Computed values

Within r2SCAN meta-GGA, La$_5$Rh$_2$In$_2$ (Cmce) is found to have a plasma frequency of 2.12 eV, a rms Fermi velocity of 2.64 ×10⁵ m/s, a resistivity times mean free path of 30.6 ×10⁻¹⁶ Ω m², a lowest plasma frequency of 1.88 eV, a highest plasma frequency of 2.52 eV and a resistivity times mean free path along best axis of 22.0 ×10⁻¹⁶ Ω m².

Y$_4$CTe$_3$ (Cmmm) was studied in r²SCAN+rVV10, where its plasma frequency equals 2.57 eV, its rms Fermi velocity equals 4.55 ×10⁵ m/s, its resistivity times mean free path equals 35.6 ×10⁻¹⁶ Ω m², its lowest plasma frequency equals 2.20 eV, its highest plasma frequency equals 2.86 eV and its resistivity times mean free path along best axis equals 30.4 ×10⁻¹⁶ Ω m².

FeRh$_2$Ir$_2$ (Immm) was studied in r2SCAN meta-GGA, where its plasma frequency equals 4.61 eV, its rms Fermi velocity equals 3.40 ×10⁵ m/s, its resistivity times mean free path equals 8.70 ×10⁻¹⁶ Ω m², its lowest plasma frequency equals 3.51 eV, its highest plasma frequency equals 5.52 eV and its resistivity times mean free path along best axis equals 6.69 ×10⁻¹⁶ Ω m².

Within r2SCAN meta-GGA, ScAuZnIn (F$\bar{4}$3m) is found to have a plasma frequency of 5.63 eV, a rms Fermi velocity of 8.98 ×10⁵ m/s and a resistivity times mean free path of 14.0 ×10⁻¹⁶ Ω m².